1. Ba6BiSb2As (space group P2_1/c, no. 14): r2SCAN+rVV10 rigidity modulus 8.0 GPa, modulus of elasticity 21.7 GPa, Poisson coefficient 0.35, crystallographic density Dx 4.87 g/cm³, hydrostatic bulk modulus 22.9 GPa, elastic anisotropy index Aᵁ 1.7
2. ScNbN2 (scandium niobium nitride) (space group P6_3/mmc, no. 194), no spin: DFT-r2SCAN rigidity modulus 203 GPa, modulus of elasticity 491 GPa